{"compound": "monoclinic AsO₃Sc", "space_group": "C2/c", "method": "DFT-r2SCAN", "stiffness coefficient c11 [GPa]": 169, "stiffness coefficient c12 [GPa]": 39.2, "stiffness coefficient c13 [GPa]": 70.0, "stiffness coefficient c22 [GPa]": 102, "stiffness coefficient c23 [GPa]": 56.1, "stiffness coefficient c33 [GPa]": 188}
{"compound": "monoclinic Ge₂Pd₈Ti", "space_group": "C2/m", "method": "DFT-r2SCAN", "R at λ = 450 nm [%]": 59, "R at λ = 550 nm [%]": 63, "R at λ = 633 nm [%]": 62, "R at λ = 650 nm [%]": 61}
{"compound": "rhombohedral CoF₆Zn₂", "space_group": "R3", "method": "r2SCAN+U", "maximum integrated spin magnetization within an atomic sphere [μB]": 2.63}
{"compound": "Ba2SrTeO6", "space_group": "C2/m", "system": "(001) surface, ending in half a plane of Sr over O, from the bulk band edges", "method": "DFT-r2SCAN", "CBM depth below vacuum [eV]": -1.01}